Computed values

* monoclinic NbMoAs4 (P2/m): MACE-MPA-0 (machine-learned potential) cell volume 210.6 Å³, number of formula units Z 2
* hexagonal MoSSe (P63mc): PBE+D3(BJ) volume of the unit cell 110.5 Å³, number of atoms in the cell 6, volume per atom 18.42 Å³
* monoclinic GaAlTe2 (Cm): r²SCAN+rVV10 volume of the conventional unit cell 744.2 Å³, number of formula units Z 6
* trigonal W2Se7 (P3m1): r²SCAN+rVV10 cell volume V (Z = 2) 416.5 Å³
* tetragonal CsAuBr3 perovskite (I4/mmm): HSEsol volume of the unit cell 680.4 Å³, number of atoms in the cell 20, volume per atom 34.02 Å³
* YOs2 (Fd-3m): DFT-r2SCAN volume of the conventional unit cell (24 atoms) 430.0 Å³
* BaSn2S5 (Pccn): r²SCAN+rVV10 unit cell volume 809.9 Å³, number of formula units Z 4
* AgAuTe4 (P2/c): HSE06+D3 cell volume V (12 atoms) 319.4 Å³
* tetragonal YB4 (P4/mbm): DFT-r2SCAN unit cell volume 202.6 Å³, number of atoms in the cell 20, volume per atom 10.13 Å³
* Cu2HgSnSTe2Se (Cm): r²SCAN+rVV10 conventional cell volume 417.2 Å³, number of atoms in the cell 16
* AuCl (P42/ncm): r²SCAN+rVV10 volume of the conventional unit cell 194.1 Å³, number of formula units Z 4, volume per atom 24.26 Å³
* rock-salt SrS (Fm-3m): PET-MAD-S 1.6+D3(BJ) (machine-learned potential) cell volume 217.7 Å³, number of formula units Z 4
* orthorhombic Fe3Pd5 (Pmm2): MACE-MPA-0 (machine-learned potential) cell volume V (8 atoms) 115.4 Å³
* monoclinic Ca2ZnNAs (P21/m): PET-OMAD-S+D3(BJ) (machine-learned potential) unit cell volume 182.5 Å³, number of atoms in the cell 10
* tetragonal ThNiRhGa2 (P4/nmm): DFT-r2SCAN volume of the conventional unit cell (Z = 2) 174.4 Å³
* hexagonal Pd6GeSi2 (P-62m): DFT-PBEsol cell volume V 127.7 Å³, number of formula units Z 1